Calculated properties

hexagonal MnCrY2O6 [P-6m2] / MACE-MPA-0 (machine-learned potential) / unit cell volume 129.7 Å³ / number of formula units Z 1
orthorhombic Sc3B3N [Cmcm] / PBEsol / unit cell volume (28 atoms) 311.6 Å³
SiSn [Pmm2] / r2SCAN+D3(BJ)-ATM / unit cell volume (12 atoms) 321.1 Å³ / volume per atom 26.76 Å³
tetragonal lead metatantalate (PbTa2O6) [P4/mmm] / SOGGA / unit cell volume (9 atoms) 123.9 Å³
rhombohedral GaMg3Ca2 [R-3m] / HSE06 / unit cell volume (hexagonal axes, Z = 3) 471.9 Å³ / volume per atom 26.22 Å³
orthorhombic Co2MoTi3Si3 [Amm2] / r2SCAN / unit cell volume (18 atoms) 242.6 Å³
monoclinic Sn3Sr2BaO6 [C2] / LDA / unit cell volume (Z = 2) 402.2 Å³
triclinic Sn2Si7C [P1] / GFN1-xTB (tight binding) / unit cell volume (10 atoms) 206.4 Å³
orthorhombic zirconium diselenide (ZrSe2) [Pmmn] / r2SCAN+rVV10 / unit cell volume (Z = 2) 161.9 Å³
tetragonal CuUPN [P4/nmm] / r2SCAN / unit cell volume (Z = 2) 115.3 Å³
orthorhombic SnIn2TeO8 [Cmmm] / MACE-MPA-0 (machine-learned potential) / unit cell volume (24 atoms) 310.1 Å³ / volume per atom 12.92 Å³
monoclinic PbGaZn4Ag2Ba2 [C2] / PBEsol / unit cell volume 462.2 Å³ / number of atoms in the cell 20
orthorhombic AgTe [Pnma] / rVV10 (remark: it relaxed far from the starting structure) / unit cell volume (Z = 16) 887.7 Å³
trigonal Al9ScZr2 [P-3m1] / r2SCAN / unit cell volume 204.3 Å³ / number of formula units Z 1
Ca2Bi [I4/mmm] / PET-OMAD-S (machine-learned potential) / unit cell volume 384.1 Å³ / number of atoms in the cell 12
orthorhombic Mg7Si2Sb2 [Cmm2] / r2SCAN / unit cell volume (Z = 2) 544.1 Å³
monoclinic Bi2AgS3Cl [P2_1/m] / PBE / unit cell volume 338.1 Å³ / number of atoms in the cell 14 / volume per atom 24.15 Å³
orthorhombic cerium tritelluride (CeTe3) [Cmcm] / revPBE+D3 / unit cell volume (16 atoms) 464.6 Å³
tetragonal Co6WTa [P4/mmm] / EAM (force field) / unit cell volume (8 atoms) 98.35 Å³
CaAl2Si2-type Mg2BaAs2 / PBEsol / unit cell volume (Z = 1) 132.0 Å³
tetragonal TaZrSi [P4/nmm] / PET-OMat-S (machine-learned potential) / unit cell volume (6 atoms) 109.8 Å³ / volume per atom 18.30 Å³
Hf2ZnN [R-3m] / r2SCAN / unit cell volume (hexagonal axes) 183.5 Å³ / number of formula units Z 3
tetragonal NiZr2Hf [P4/mmm] / SevenNet-0 (machine-learned potential) / unit cell volume (Z = 1) 80.14 Å³
Ba2ZrPbO6 [P4/mmm] / SevenNet-l3i5 (machine-learned potential) / unit cell volume 159.1 Å³ / number of formula units Z 1 / volume per atom 15.91 Å³